Formula	Space group	Method	Result
In2PAs	P3m1	DFT (PBE)	volume of the unit cell 112.0 Å³; number of formula units Z 1
CoNi5	Cmmm	EAM (force field)	volume of the unit cell 131.3 Å³; number of formula units Z 2
Hf4Ni4SiGe3	P-43m	DFT (PBE)	unit cell volume 199.1 Å³; number of atoms in the cell 12
Na2In3Sn2Pb	Pmmm	PET-OMat-S (machine-learned potential)	volume of the unit cell (8 atoms) 218.0 Å³